Calculated properties

PBEsol run on LaScNiO4 (lanthanum scandium nickel oxide) (space group I4mm, No. 107) finished: cell volume (14 atoms) = 162.6 Å³, volume per atom = 11.62 Å³
PET-OMat-S (machine-learned potential) run on HfSn3O8 (hafnium tin oxide) (space group C2/m, No. 12) finished: cell volume = 303.7 Å³, number of formula units Z = 2
r2SCAN run on V3B2 (space group P4/mbm) finished: cell volume (10 atoms) = 98.01 Å³
r²SCAN+D3(BJ) run on W4Se5Te3 (space group P3m1, No. 156) finished: cell volume (12 atoms) = 267.4 Å³
r2SCAN run on MoWS6 (molybdenum tungsten sulfide) (space group C2/m, No. 12) finished: cell volume (16 atoms) = 308.6 Å³
PET-OMat-S (machine-learned potential) run on Hf3ZrC2N2 (space group P4/mmm) finished: cell volume (8 atoms) = 97.77 Å³
SevenNet-0+D3(BJ) (machine-learned potential) run on YNbO4 (yttrium niobium oxide) (space group P2_1, No. 4) finished: cell volume = 146.6 Å³, number of formula units Z = 2, volume per atom = 12.22 Å³
mBEEF run on HfTiB4 (hafnium titanium boride) (space group P6/mmm, No. 191) finished: cell volume = 54.49 Å³, number of formula units Z = 1
r2SCAN run on K2NiTe2 (space group C2/m) finished: cell volume = 313.1 Å³, number of atoms in the cell = 10, volume per atom = 31.31 Å³
PET-OMat-S (machine-learned potential) run on Mn-Zn compound Mn5Zn (space group Cmmm, No. 65) finished: cell volume (Z = 2) = 142.2 Å³
r²SCAN+rVV10 run on PbBi2HgTe5 (space group R3m) finished: cell volume (hexagonal axes, 27 atoms) = 939.6 Å³
PBEsol run on Bi2RuTiO6 (bismuth ruthenium titanium oxide) (space group R-3, No. 148) finished: cell volume (hexagonal axes) = 355.3 Å³, number of atoms in the cell = 30